r2SCAN meta-GGA run on Co2TiGa [P4/mmm] finished: cobalt site moment = 0.89 μ_B, titanium site moment = -0.38 μ_B
HSE06 hybrid DFT run on CaBiCoSc2I4 [R3m] finished: computed energy band gap = 1.2 eV